Simulation summary

Crystal & Space group & Theory & Unit cell volume [Å³] & Number of formula units Z \\
\hline
Ca2Al2O5 & Ima2 & MS1 & 413.9 & 4 \\